compound  symmetry  system  theory  result  experiment
ordered Sc0.5Al0.5N  P4/mmm, No. 123  -  PET-OMAD-S (machine-learned potential)  V/N 9.9 Å^3/atom  -
RhPd3Be4  Im-3m  -  r2SCAN meta-GGA  V/N 10.9 Å^3/atom  -
TiMoSeTe3  P3m1, No. 156  neutral Se vacancy, 24-atom simulation cell, with respect to the elemental phases  rev-vdW-DF2  formation enthalpy 1.89 eV  -
YGe3  Cmcm, No. 63  -  r²SCAN, from the Fermi surface  average plasma frequency 5.18 eV  -
CdAs2  I4122  -  GGA-PBEsol  lattice parameter a 7.957 Å; unit cell dimension c 4.674 Å; density 5.886 g cm⁻³; average nearest-neighbor distance ⟨d_NN⟩ 2.533 Å; shortest bond length from Cd to its first coordination sphere 2.692 Å; maximum first-shell bond length around cadmium 2.692 Å  a = 7.95, c = 4.68 Å (tetragonal), density = 5.86 g/cm³ (293 K)
LiCr2F6  C2/c  -  r2SCAN meta-GGA  largest atomic magnetic moment 3.14 μB; J_s 0.82 T; energy advantage of parallel spin alignment over the best alternative arrangement 4.7 meV per magnetic atom  -
LiV2F6  P4_2/mnm, No. 136  -  r²SCAN+U  V/N 11.2 Å^3/atom  -
LiV2B6  P6/mmm  -  r2SCAN meta-GGA  compression modulus 182 GPa  -
CaMoTeO6  P-42_1m, No. 113  compare: mixture  RPBE  E_g (RPBE) 3.39 eV  -
CsCaH3  Pm-3m  -  GGA-PBE  compression modulus 23 GPa  -
TlReF6  R-3m, No. 166  -  HSE06 hybrid DFT  computed E_gap 1.84 eV  -
zinc-blende GaAs  F-43m  +1.2% uniaxial strain along [110]  GGA-PBEsol  density 5.255 g cm⁻³; average nearest-neighbor distance ⟨d_NN⟩ 2.453 Å; shortest bond length from As to its first coordination sphere 2.453 Å; maximum first-shell bond length around arsenic 2.462 Å; mean transverse strain ε_trans -0.296 %  unstrained GaAs (F-43m): density = 5.32 g/cm³ (semi-insulating)
NbRu3C  Pm-3m  -  r²SCAN, for the best-conducting or the mean polarisation  energy ħω_pl of the lowest plasma resonance (highest-conductivity or mean polarisation) 10.32 eV  -
CaTh2N2F4  I4/mmm, No. 139  temperature: 300  GGA-PBEsol  lattice thermal conductivity along the most conductive direction at 300 K from the Boltzmann transport equation with PBEsol 7.07 W/m-K; phonon thermal conductivity κ_ph in the direction where it is lowest, from the Boltzmann equation with the PBEsol functional at 300 K 1.86 W/m-K; lattice thermal conductivity anisotropy κ_max/κ_min at 300 K (PBEsol, BTE) 3.81; average lattice thermal conductivity of the isotopically pure crystal at 300 K (BTE, PBEsol) 5.34 W/m-K; average phonon linewidth-to-frequency ratio at 300 K from the Boltzmann transport equation with PBEsol 3.5 %; κ_C/(κ_P + κ_C) at T = 300 K (PBEsol phonon BTE) 8 %  -
BeAlF5  P321, No. 150  -  r²SCAN+rVV10  density 2.66 g cm⁻³; formation energy with respect to competing phases 12 meV per atom; cohesive energy (E_coh) 5.46 eV/atom  -
NaRaI3  Pnma  -  r2SCAN meta-GGA  net magnetic moment μ 0.00 μ_B/atom  -